Simulation summary

When orthorhombic intermetallic Y2Pd5Ga5 (Pmmm, orthorhombic) is calculated with r²SCAN, the bulk modulus is 125 GPa.